Computed values

Task: estimate the PBEsol+DMFT result for LaCoH5 (Immm).
Answer: γ$_{el}$ 3.493 mJ/(mol K²)

Q: What does PET-OMAD-S (machine-learned potential) give for NbAsP (C2/m)?
A: The lowest zone-centre optic mode frequency (negative when imaginary) is 139.6 cm^-1, the mean coefficient of linear thermal expansion at room temperature is 6.002 10⁻⁶/K, the Grüneisen coefficient at a temperature of 300 K is 1.038, the constant-pressure heat capacity at room temperature is 68.22 J/(mol K) and the entropy S at T = 298.15 K is 79.95 J/(mol K).

Task: estimate the r2SCAN result for Co$_2$PtTe$_4$ (Fd$\bar{3}$m).
Answer: hull distance 62 meV/atom, E$_{coh}$ 3.66 eV atom⁻¹, N(E$_F$) 0.32 per eV per atom, Sommerfeld constant without mass enhancement 5.25 mJ/(mol K²), ρ 8.81 g/cm³ and ΔE$_f$ with SOC -0.181 eV atom⁻¹

When GeSe (Pnma) is measured, the standard entropy is 78.241 J/(mol K) (298 K).
Task: estimate the r2SCAN+rVV10 result for gamma-GeSe (P63mc).
Answer: vibrational entropy S$_{vib}$ at T = 50 K 10.2 J/(mol K), vibrational entropy S$_{vib}$ at T = 100 K 29.2 J/(mol K), vibrational entropy S$_{vib}$ at T = 200 K 57.8 J/(mol K), vibrational entropy S$_{vib}$ at T = 298 K 76.4 J/(mol K), vibrational entropy S$_{vib}$ at T = 600 K 110.6 J/(mol K) and vibrational entropy S$_{vib}$ at T = 1000 K 135.8 J/(mol K)

Task: estimate the r2SCAN, harmonic result for Y$_2$ZrN$_3$ (I4/mmm).
Answer: band-edge frequency ratio f$_{upper}$/f$_{lower}$ of the first phononic bandgap calculated with r2SCAN (1 if no gap exists) 1.06, r2SCAN-calculated energy of zero-point motion 57.9 meV/atom and r2SCAN vibrational entropy at 298 K 121.2 J/(mol K)

Q: What does r2SCAN give for Ca$_2$FeAuN (P4/mmm)?
A: The hull distance is 52 meV/atom, the E$_{coh}$ is 4.15 eV atom⁻¹, the N(E$_F$) is 0.78 per eV per atom, the Sommerfeld constant without mass enhancement is 9.20 mJ/(mol K²), the ρ is 6.25 g/cm³ and the ΔE$_f$ with SOC is -0.741 eV atom⁻¹.

Task: estimate the r2SCAN, harmonic, at constant volume result for Mg$_2$Pt$_3$O$_8$ (C2/m).
Answer: harmonic phonon specific heat C$_{ph}$ at 298 K using the r2SCAN functional 234 J/(mol K)

Q: What does r2SCAN give for SrRu$_2$O$_6$ (P6$_3$/mcm)?
A: The vibrational entropy S$_{vib}$ at T = 50 K is 13.5 J/(mol K), the vibrational entropy S$_{vib}$ at T = 100 K is 46.8 J/(mol K), the vibrational entropy S$_{vib}$ at T = 200 K is 116.1 J/(mol K), the vibrational entropy S$_{vib}$ at T = 298 K is 176.4 J/(mol K), the vibrational entropy S$_{vib}$ at T = 600 K is 311.4 J/(mol K) and the vibrational entropy S$_{vib}$ at T = 1000 K is 420.3 J/(mol K).

Task: estimate the r2SCAN result for Sc4RuRh3 (Pmmm).
Answer: hull distance 0.0 meV/atom, E$_{coh}$ 5.82 eV atom⁻¹, N(E$_F$) 0.30 per eV per atom, Sommerfeld constant without mass enhancement 5.60 mJ/(mol K²) and ρ 7.44 g/cm³

Q: What does PBEsol+DMFT give for HfTiCSi (Pm)?
A: The γ$_{el}$ is 3.364 mJ/(mol K²).

Q: What does r2SCAN give for Zr$_6$MnAu$_2$ (P$\bar{6}$2m)?
A: The hull distance is 92 meV/atom, the E$_{coh}$ is 5.17 eV atom⁻¹, the N(E$_F$) is 0.95 per eV per atom, the Sommerfeld constant without mass enhancement is 20.25 mJ/(mol K²), the ρ is 8.97 g/cm³ and the ΔE$_f$ with SOC is -0.288 eV atom⁻¹.

Task: estimate the r2SCAN result for NaPmPt$_4$ (F$\bar{4}$3m) (remark: 4f levels left out).
Answer: hull distance 0.0 meV/atom, N(E$_F$) 0.80 per eV per atom, Sommerfeld constant without mass enhancement 11.34 mJ/(mol K²), ρ 14.26 g/cm³ and ΔE$_f$ with SOC -0.894 eV atom⁻¹

Q: What does r2SCAN give for SrPdTeO$_6$ (P312)?
A: The vibrational entropy S$_{vib}$ at T = 50 K is 12.6 J/(mol K), the vibrational entropy S$_{vib}$ at T = 100 K is 44.1 J/(mol K), the vibrational entropy S$_{vib}$ at T = 200 K is 109.8 J/(mol K), the vibrational entropy S$_{vib}$ at T = 298 K is 168.3 J/(mol K), the vibrational entropy S$_{vib}$ at T = 600 K is 300.6 J/(mol K) and the vibrational entropy S$_{vib}$ at T = 1000 K is 409.5 J/(mol K).

Q: What does r2SCAN give for Mg$_3$ZnGa$_2$ (Cmmm)?
A: The hull distance is 63 meV/atom, the E$_{coh}$ is 2.15 eV atom⁻¹, the N(E$_F$) is 0.32 per eV per atom, the Sommerfeld constant without mass enhancement is 4.44 mJ/(mol K²) and the ρ is 4.26 g/cm³.

Task: estimate the r2SCAN result for MnCoGa (I4mm).
Answer: hull distance 0.0 meV/atom, E$_{coh}$ 3.85 eV atom⁻¹, N(E$_F$) 0.17 per eV per atom, Sommerfeld constant without mass enhancement 1.20 mJ/(mol K²) and ρ 7.94 g/cm³

Q: What does PBEsol+DMFT give for PdNiSb (F-43m)?
A: The γ$_{el}$ is 5.250 mJ/(mol K²).

Q: What does r2SCAN give for Y2Pt4CuSb3 (P-4m2)?
A: The hull distance is 182 meV/atom, the E$_{coh}$ is 5.03 eV atom⁻¹, the N(E$_F$) is 0.45 per eV per atom, the Sommerfeld constant without mass enhancement is 10.6 mJ/(mol K²), the ρ is 11.12 g/cm³ and the ΔE$_f$ with SOC is -0.750 eV atom⁻¹.

Q: What does r2SCAN give for non-crystalline Fe$_{0.6}$Co$_{0.29}$Nb$_{0.11}$ (remark: a learned potential made the glass; some cells are partly ordered)?
A: The phonon entropy at room temperature is 3.62 k_B per atom and the E$_{ZPE}$ is 35.7 meV/atom.

Q: What does r2SCAN give for CaIrSn$_3$ (I4mm)?
A: The hull distance is 94 meV/atom, the E$_{coh}$ is 4.22 eV atom⁻¹, the N(E$_F$) is 0.34 per eV per atom, the Sommerfeld constant without mass enhancement is 4.00 mJ/(mol K²), the ρ is 7.77 g/cm³ and the ΔE$_f$ with SOC is -0.414 eV atom⁻¹.

Task: estimate the PBEsol+DMFT result for Ta$_7$Ni (I4/mmm) (cell parameters taken from V$_7$Ni).
Answer: γ$_{el}$ 11.328 mJ/(mol K²)

Q: What does r2SCAN give for Mn2TiSi (P4/mmm)?
A: The hull distance is 121 meV/atom, the E$_{coh}$ is 4.33 eV atom⁻¹, the N(E$_F$) is 0.62 per eV per atom, the Sommerfeld constant without mass enhancement is 5.88 mJ/(mol K²) and the ρ is 6.12 g/cm³.

Task: estimate the r2SCAN result for Zn$_3$Al (Pmmm).
Answer: hull distance 37 meV/atom, E$_{coh}$ 1.96 eV atom⁻¹, N(E$_F$) 0.27 per eV per atom, Sommerfeld constant without mass enhancement 2.60 mJ/(mol K²) and ρ 6.23 g/cm³

Task: estimate the r2SCAN result for Pd$_4$AgAu$_5$ (P4/mmm).
Answer: hull distance 31 meV/atom, E$_{coh}$ 3.73 eV atom⁻¹, N(E$_F$) 0.32 per eV per atom, Sommerfeld constant without mass enhancement 7.6 mJ/(mol K²), ρ 15.25 g/cm³ and ΔE$_f$ with SOC -0.091 eV atom⁻¹

Q: What does PBEsol+DMFT give for Zr$_2$WMo$_3$ (R$\bar{3}$m)?
A: The γ$_{el}$ is 7.584 mJ/(mol K²).

Q: What does r2SCAN give for InNb$_4$O$_5$F (P4/mmm)?
A: The hull distance is 74 meV/atom, the E$_{coh}$ is 6.21 eV atom⁻¹, the N(E$_F$) is 0.18 per eV per atom, the Sommerfeld constant without mass enhancement is 4.6 mJ/(mol K²) and the ρ is 6.59 g/cm³.

Q: What does PBEsol+DMFT give for the (001) surface of AgNiO2 (C2/c) (7.4 Å film)?
A: The γ$_{el}$ is 18.584 mJ/(mol K²).

Measurements on TiN (Fm-3m) find a Sommerfeld coefficient of 2.5 mJ/(mol K²) (low-temperature specific heat).
Q: What does PBEsol+DMFT give for titanium(III) nitride (TiN) (R3m)?
A: The γ$_{el}$ is 1.194 mJ/(mol K²).

Q: What does r2SCAN give for Zr2FeZn (P4/mmm)?
A: The hull distance is 82 meV/atom, the E$_{coh}$ is 4.53 eV atom⁻¹, the N(E$_F$) is 0.60 per eV per atom, the Sommerfeld constant without mass enhancement is 5.68 mJ/(mol K²) and the ρ is 7.14 g/cm³.

Task: estimate the r2SCAN result for AuAl2 with Pt on 1 of 7 Au sites and Pb on 7 of 14 Al sites (remark: it fails the test of stability).
Answer: relative formation volume 9.52 %, heat of formation -0.252 eV/atom and formation energy relative to competing phases 0.10 eV/atom

Task: estimate the r2SCAN+rVV10 result for Rb$_2$CeSc$_2$S$_6$ (C2/m).
Answer: vibrational entropy S$_{vib}$ at T = 50 K 41 J/(mol K), vibrational entropy S$_{vib}$ at T = 100 K 120 J/(mol K), vibrational entropy S$_{vib}$ at T = 200 K 258 J/(mol K), vibrational entropy S$_{vib}$ at T = 298 K 355 J/(mol K), vibrational entropy S$_{vib}$ at T = 600 K 540 J/(mol K) and vibrational entropy S$_{vib}$ at T = 1000 K 678 J/(mol K)

Task: estimate the r2SCAN result for MoMnRuAl (F-43m).
Answer: hull distance 165 meV/atom, E$_{coh}$ 4.92 eV atom⁻¹, N(E$_F$) 0.56 per eV per atom, Sommerfeld constant without mass enhancement 5.28 mJ/(mol K²) and ρ 8.21 g/cm³

Q: What does r2SCAN give for FeCo$_6$Al$_5$ (Cmmm)?
A: The hull distance is 31 meV/atom, the E$_{coh}$ is 4.71 eV atom⁻¹, the N(E$_F$) is 0.31 per eV per atom, the Sommerfeld constant without mass enhancement is 8.8 mJ/(mol K²) and the ρ is 6.60 g/cm³.